* ScV2 (I4/mmm, tetragonal), (110) surface, 9.0 Å film: PBEsol+DMFT electronic heat capacity coefficient γ 11.382 mJ/(mol K²)
* CuAl2-type FeSn2: PBEsol+DMFT (remark: not the ground state) electronic heat capacity coefficient γ 57.93 mJ/(mol K²)
* La2ZnSnO6 (P21/c), element: Sn: harmonic phonons in HSE06 (as a correction to r²SCAN's) ratio of the lowest phonon gap's upper edge to its lower (1 if there is no gap) by HSE06 1.04, zero-point energy by HSE06 55.2 meV per atom, vibrational entropy at 298 K by HSE06 232 J/(mol K), harmonic heat capacity at 298 K by HSE06 205 J/(mol K), mean frequency of Sn's vibrations by HSE06 220 cm⁻¹, mean force constant of Sn by HSE06 446 N/m
* Hg2CdS3 (Cc): a learned potential, quasi-harmonic to first order, at constant pressure, without any electrons' part, on a structure that the potential relaxed and DFT didn't heat capacity at constant pressure at 300 K by a learned potential 139.2 J/(mol K)
* PtAs2 (C2/c, monoclinic): r2SCAN lowest optical phonon at the zone centre (negative if imaginary) 73.06 cm⁻¹, mean linear thermal expansion coefficient at 300 K 5.281 10⁻⁶/K, mean Grüneisen parameter at 300 K 0.680, heat capacity at constant pressure at 300 K 69.72 J/(mol K), entropy at 298.15 K 96.93 J/(mol K)
* Cs5Mo4AsO16 (P-1): r²SCAN, harmonic, at constant volume harmonic heat capacity at 298 K by r2SCAN 512 J/(mol K)
* ScRhZn (Cmcm, orthorhombic): r2SCAN energy above hull 53 meV/atom, cohesive energy 4.40 eV/atom, states at Fermi level 0.55 per eV per atom, unenhanced Sommerfeld coefficient 3.90 mJ/(mol K²), density 7.14 g/cm³
* HfTaW (Imma, orthorhombic): r2SCAN energy above hull 14 meV/atom, cohesive energy 7.50 eV/atom, states at Fermi level 1.15 per eV per atom, unenhanced Sommerfeld coefficient 8.16 mJ/(mol K²), density 15.87 g/cm³, formation energy with spin-orbit coupling -0.067 eV/atom
* Mg2Rh3In (Cmmm, orthorhombic): r2SCAN energy above hull 9 meV/atom, cohesive energy 4.24 eV/atom, states at Fermi level 0.38 per eV per atom, unenhanced Sommerfeld coefficient 5.34 mJ/(mol K²), density 8.52 g/cm³
* Ca2Pd3ZnSn4 (P-4m2, tetragonal): r2SCAN energy above hull 59 meV/atom, cohesive energy 3.71 eV/atom, states at Fermi level 0.42 per eV per atom, unenhanced Sommerfeld coefficient 9.9 mJ/(mol K²), density 6.99 g/cm³, formation energy with spin-orbit coupling -0.605 eV/atom
* SrMgGa4 (P6/mmm, hexagonal): r2SCAN energy above hull 63 meV/atom, cohesive energy 2.83 eV/atom, states at Fermi level 0.37 per eV per atom, unenhanced Sommerfeld coefficient 5.16 mJ/(mol K²), density 5.12 g/cm³
* Ni2SbP (Pnma): PET-MAD, harmonic, on a structure that the potential relaxed and DFT didn't ratio of the lowest phonon gap's upper edge to its lower (1 if there is no gap) by a learned potential 1.04, zero-point energy by a learned potential 36.1 meV per atom, vibrational entropy at 298 K by a learned potential 121.6 J/(mol K)
* Mn13Fe2 (P-1, triclinic): r2SCAN energy above hull 40 meV/atom, cohesive energy 3.38 eV/atom, states at Fermi level 0.56 per eV per atom, unenhanced Sommerfeld coefficient 19.8 mJ/(mol K²), density 6.48 g/cm³
* NbTiMn4 (F-43m, cubic): PBEsol+DMFT electronic heat capacity coefficient γ 40.884 mJ/(mol K²)
* WMn2Si (Cmmm, orthorhombic): PBEsol+DMFT electronic heat capacity coefficient γ 4.248 mJ/(mol K²)
* Ta2WFe (Fm-3m, cubic): r2SCAN energy above hull 87 meV/atom, cohesive energy 7.15 eV/atom, states at Fermi level 0.58 per eV per atom, unenhanced Sommerfeld coefficient 5.44 mJ/(mol K²), density 15.96 g/cm³, formation energy with spin-orbit coupling -0.009 eV/atom
* glassy As0.39S0.61: r²SCAN+rVV10 (remark: a learned potential made the glass) vibrational entropy at 300 K 4.11 k_B per atom, zero-point energy 37.4 meV/atom
* Li3TbBi2 (P-3m1): r2SCAN (remark: 4f levels left out) energy above hull 0.0 meV/atom, states at Fermi level 0.02 per eV per atom, unenhanced Sommerfeld coefficient 0.30 mJ/(mol K²), density 7.28 g/cm³, formation energy with spin-orbit coupling -0.789 eV/atom
* PaPt2Zn (R-3m, rhombohedral): r2SCAN energy above hull 0.0 meV/atom, cohesive energy 5.73 eV/atom, states at Fermi level 0.91 per eV per atom, unenhanced Sommerfeld coefficient 8.56 mJ/(mol K²), density 15.21 g/cm³, formation energy with spin-orbit coupling -0.933 eV/atom
* MoNi6Ga (P4/mmm, tetragonal): r2SCAN energy above hull 21 meV/atom, cohesive energy 4.70 eV/atom, states at Fermi level 0.81 per eV per atom, unenhanced Sommerfeld coefficient 15.28 mJ/(mol K²), density 9.50 g/cm³
* Ti2CrIr2CuGa2 (P-4m2), P-4m2 order with 33% unlike pairs: PBEsol+DMFT electronic heat capacity coefficient γ 19.496 mJ/(mol K²)
* HfZrRh2Sb2 (R3m, rhombohedral): r2SCAN vibrational entropy (50 K) 16.2 J/(mol K), vibrational entropy (100 K) 64.2 J/(mol K), vibrational entropy (200 K) 145.8 J/(mol K), vibrational entropy (298 K) 201.0 J/(mol K), vibrational entropy (600 K) 303.0 J/(mol K), vibrational entropy (1000 K) 378.6 J/(mol K)
* TiAuTl2 (P4/mmm, tetragonal): PBEsol+DMFT electronic heat capacity coefficient γ 7.416 mJ/(mol K²)
* CsIO4 (Pnma): r2SCAN isochoric heat capacity (50 K) 57.0 J/(mol K), isochoric heat capacity (100 K) 81.0 J/(mol K), isochoric heat capacity (200 K) 105.6 J/(mol K), isochoric heat capacity (298 K) 119.4 J/(mol K), isochoric heat capacity (600 K) 138.6 J/(mol K), isochoric heat capacity (1000 K) 145.2 J/(mol K)